First-principles data

Task: estimate the DFT-r2SCAN result for orthorhombic PtZnSi (Pnma).
Answer: average volume per atom 15.8 Å³/atom

Task: estimate the PET-MAD-S 1.6 (machine-learned potential) result for tetragonal ordered CaSe0.75Te0.25 (I4/mmm).
Answer: average volume per atom 27.8 Å³/atom